RbLiHgTe₂ in #119 / r2SCAN+rVV10 / volume of the unit cell 315.4 Å³ / number of formula units Z 2 / volume per atom 31.54 Å³
Cs₂Hg₃Hf₂S₈ in #2 / DFT-r2SCAN / volume of the conventional unit cell (15 atoms) 452.6 Å³
CsAuC₂ in #131 / DFT-HSE06 / unit cell volume 247.3 Å³ / number of formula units Z 2
MgNi₂O₃ in #123 / r2SCAN+U / unit cell volume (24 atoms) 220.1 Å³
calcite-type MgCO₃ / r2SCAN+rVV10 / unit cell volume (hexagonal axes) 273.6 Å³ / number of atoms in the cell 30
MnFe6Ge6 in P6/mmm / DFT-r2SCAN / unit-cell volume 176.7 Å³ / number of atoms in the cell 13 / volume per atom 13.59 Å³
delta-Y₂S₃ / MS2 / cell volume (Z = 6) 714.3 Å³
NbAg in #65 / DFT-PBEsol / volume of the conventional unit cell (4 atoms) 67.28 Å³